Simulation summary

C26H22Ag2F14O4S2 [#2]; r²SCAN+rVV10; elastic constant C44: 7.3 GPa; elastic constant C55: 3.8 GPa; elastic constant C66: 6.6 GPa; elastic constant C14: -0.1 GPa; elastic constant C15: 2.3 GPa; elastic constant C16: 0.1 GPa